tetragonal Mg2Ni2Cu (P4/mbm, No. 127); r²SCAN; modulus of the nickel nuclear quadrupole coupling e²Qq/h: 11.4 MHz; highest-frequency Ni NQR line: 5.71 MHz; V_zz(Cu): 5.34 ×10²¹ V/m²; quadrupole asymmetry parameter for copper: 0.00; modulus of the copper nuclear quadrupole coupling e²Qq/h: 28.4 MHz; highest-frequency Cu NQR line: 14.2 MHz
tetragonal Fr2NaLiSe2 (P-4m2, No. 115); PET-MAD-S 1.6 (machine-learned potential); G_VRH: 7.63 GPa; Young's modulus (Voigt–Reuss–Hill average): 20.17 GPa; single-crystal elastic constant C11: 32.77 GPa; single-crystal elastic constant C12: 12.22 GPa; single-crystal elastic constant C13: 16.02 GPa; single-crystal elastic constant C33: 19.45 GPa
rhombohedral Ba2SrUO6 (R-3, No. 148); HSE; calculated largest energy gap near the Fermi level: 4.233 eV; calculated occupied-unoccupied gap: 4.233 eV
monoclinic CsAlPo2 (C2/c, No. 15); r2SCAN+SOC; band gap E_g including spin-orbit coupling (r2SCAN): 1.65 eV
rhombohedral LiTl3Zr3S8 (R-3m, No. 166); r2SCAN+SOC; spin-splitting energy ΔE (VB): 0.00 meV; linear-in-k valence-band spin-splitting parameter: 0.00 eV Å; conduction-electron spin splitting: 0.00 meV; CB spin-splitting coefficient α: 0.00 eV Å
F-43m SiGe(110) on Ia-3 Gd2O3(110); r2SCAN+rVV10; work of separation: 1.90 J/m²; shortest interatomic distance across the interface: 1.68 angstrom; interfacial dipole shift: 2.65 eV
junction between InAs and Al0.5In0.5As, pseudomorphic on InAs0.625P0.375(001); HSE06+SOC; barrier height for electrons going from InAs to Al0.5In0.5As: 0.647 eV; barrier height for holes going from InAs to Al0.5In0.5As: 0.229 eV; calculated band gap E_g of InAs: 0.312 eV; calculated band gap E_g of Al0.5In0.5As: 1.19 eV
orthorhombic CrSAt (Pmmn, No. 59); r2SCAN+rVV10; energy above the ground-state hull: 23 meV atom⁻¹; mass per unit volume: 6.09 g/cm^3; spin-orbit-corrected formation energy per atom: -0.700 eV/atom
tetragonal Sr2Pt3AgZn4 (P-4m2, No. 115); r²SCAN; g(E_F): 0.34 per eV per atom
tetragonal YCoRh2C (P4/mmm, No. 123); r²SCAN; R(450 nm): 49 %; R(550 nm): 50 %; R(633 nm): 51 %; R(650 nm): 52 %
GaCrTeO6 (P42nm); r2SCAN+U; average phonon frequency of the Ga atoms: 233 cm-1; average phonon frequency of the Cr atoms: 328 cm-1; average phonon frequency of the Te atoms: 263 cm-1; average phonon frequency of the O atoms: 497 cm-1
monoclinic Lu4N2Te2Se (C2/m, No. 12); GGA-PBEsol (remark: doubtful); ε(0): 17.5